Calculated properties

WCr2PtC [P4/mmm], +1% biaxial strain in the (001) plane | GGA-PBEsol | D(E) averaged from about 0.4 eV below to about 0.4 eV above EF 0.917 states/eV per atom | maximum spin magnetic moment on a single atom 0.828 Bohr magnetons | strain energy 4.610 meV/atom | average in-plane normal stress (+ tensile, − compressive) 5.915 GPa
TaVGaC [P-6m2] | r²SCAN | number of 5d electrons per tantalum atom in filled states 3.9 | Ta 5d-band center vs. EF (occupied states) -3.58 eV | number of 3d electrons per vanadium atom in filled states 3.9 | V 3d-band center vs. EF (occupied states) -2.63 eV | number of 4s electrons per gallium atom in filled states 1.2 | Ga 4s-band center vs. EF (occupied states) -6.69 eV
corundum-type In2O3 [R-3c] | r²SCAN | shear modulus μ 68.5 GPa | Young's modulus E 182 GPa | transverse contraction ratio 0.33 | calculated density 7.23 g/cm³ | bulk modulus under hydrostatic loading 173 GPa | AU 0.14; vs expt.: density 7.3115 g/cm³ (α, corundum), bulk modulus 215.1 GPa (hexagonal); In2O3 (phase not stated): Young's modulus 160.03 GPa (film, 298 K, crystallised by plasma bombardment at -800 V bias, on glass, 30 nm indentation depth, nanoindentation)
La4Ir2Sn3Ge2 [#12] | r²SCAN | ε2^inter(0.5 eV) 30 | ε2^inter(0.75 eV) 22 | ε2^inter(1 eV) 23 | ε2^inter(1.25 eV) 21 | ε2^inter(1.5 eV) 21 | ε2^inter(2 eV) 18
stannite Cu2ZnSiTe4 [#121], at 300 K | r2SCAN+rVV10 | frequency at which the normalised accumulated lattice thermal conductivity reaches 50% 35 cm-1 | frequency at which the normalised accumulated lattice thermal conductivity reaches 90% 77 cm-1
Ba2BiSbO6 [#148], nitrogen at the oxygen position | r2SCAN with HSE06 band edges | emission FWHM at 300 K for electron capture in charge state 0 0.48 eV
Ca2Mg3Ag [#194] | PET-OMat-S (machine-learned potential) | compression modulus 34 GPa
Y2NiAg [Amm2], +2.25% shear strain between [001] and [100] | GGA-PBEsol (remark: without LO-TO splitting) | maximum zone-center phonon frequency (no LO-TO splitting) 188 cm-1
ZrRu on Si(111) | r2SCAN with HSE06 band edges (remark: this method failed its lab check) | ΦBn 0.36 eV | ΦBp 0.76 eV
Ca3RhAl3Si2 [#189] | r²SCAN | avg. Bader vol. (Ca) 13.3 Å3 | avg. Bader vol. (Rh) 33.2 Å3 | avg. Bader vol. (Al) 13.1 Å3 | avg. Bader vol. (Si) 33.0 Å3
YTaCo4B4 [#123] | r²SCAN | unscreened intraband plasma energy 3.97 eV | smallest principal Drude plasma energy ħω_p 3.80 eV | lowest-energy plasmon 19.98 eV | solar absorptance αs (opaque) 44 % | T_vis of a 10 nm film 25 % | spectral width of the indefinite-permittivity range 0.00 eV
Ti2VO4 [#43] | r2SCAN+U | titanium electric field gradient (Vzz) 3.01 ×10²¹ V/m² | ηQ(Ti) 0.89 | magnitude of CQ(Ti) 18.0 MHz | highest nuclear quadrupole resonance frequency of titanium 3.53 MHz | vanadium electric field gradient (Vzz) -1.23 ×10²¹ V/m² | ηQ(V) 0.06
BiZn2Mn2GaTe4 [Pmn21] | r2SCAN+rVV10 | shear modulus μ 18 GPa | Young's modulus E 49 GPa
Cu3TeS3F [#160] | r²SCAN | square of the largest thickness-shear coupling factor k 3.0 % | maximum clamped-film piezoelectric constant e31,f 0.36 C m⁻² | maximum energy harvesting figure of merit 0.89 GPa
NbIr3In2 [#123] | r²SCAN | L* value 79 | CIELAB red-green coordinate a* -1 | CIELAB b* 5 | colour coordinate C* (CIELAB) 5
Tl2SiS3 [P-1], N on S's site, site 2i at 0.48 0.75 1.0 | r2SCAN+rVV10 with HSE06 band edges (remark: further charges may be stable) | zero-phonon energy for electron capture at a centre of charge 0 2.17 eV | relaxation energy E_rel (electron capture, initial charge 0) 0.56 eV | ⟨ħω⟩ (e⁻ capture, initial q = 0) 55 meV | classical CC-diagram barrier to nonradiative electron trapping by a defect of charge 0 1.15 eV | vertical emission energy for radiative electron capture by the 0 state 1.61 eV | emission FWHM at 300 K for electron capture in charge state 0 0.47 eV